Computed values

At the r²SCAN+rVV10 level, Ag1 Ba1 Bi1 Se3 (P21/m, monoclinic) shows a net moment of 0.0 μB/atom.
According to r²SCAN+rVV10, Hf1 Se4 Te1 (C2/m, monoclinic) has a bulk over shear modulus of 1.49, a longitudinal sound speed of 3.07 km/s, a transverse sound speed of 1.83 km/s, a mean sound speed of 2.02 km/s, a Debye temperature of 201 K and a minimum lattice thermal conductivity of 0.42 W/(m K).
At the HSE06 level, Au1 Cl6 H1 Rb2 (I4/mmm, tetragonal) shows a calculated band gap of 2.6 eV.
At the LDA level, a neutral Hg vacancy in MgCd2HgSe4 (Pmm2) (32-atom cell, from the pure elements) (remark: doubtful: it includes the strain energy of another functional's geometry) shows a defect formation energy of 2.9 eV.
According to r2SCAN, C3 N1 Zr4(110) surface (Pm-3m, cubic) (a half-occupied layer of Zr2C2 termination above Zr2CN) has an outer atoms move out from slab middle (Zr) of -0.23 Å and an outer atoms move out from slab middle (C) of -0.17 Å.
At the HSE06 + spin-orbit coupling level, electrons in hexagonal WSi2 (P6222) shows a Seebeck coefficient at 900 K (doping 1e+18 per cm³) of -17 μV/K, a Seebeck coefficient at 900 K (doping 1e+19 per cm³) of -138 μV/K, a Seebeck coefficient at 900 K (doping 1e+20 per cm³) of -308 μV/K and a Seebeck coefficient at 900 K (doping 1e+21 per cm³) of -161 μV/K.
At the r²SCAN+rVV10 level, amorphous Al80Sc12La8 oxide (remark: a learned potential made the glass) shows a density of 3.48 g/cm³.
At the r²SCAN+U+rVV10 level, F1 O1 Ti1 (Pmmn, orthorhombic) shows a mean electron mass of 1.80 m_e.